PBEsol run on tetragonal Ba2ZrTiO6 [P4/mmm] finished: cell volume = 135.5 Å³, number of formula units Z = 1
PET-OMat-S (machine-learned potential) run on zinc-blende aluminum arsenide finished: cell volume = 188.5 Å³, number of formula units Z = 4, volume per atom = 23.56 Å³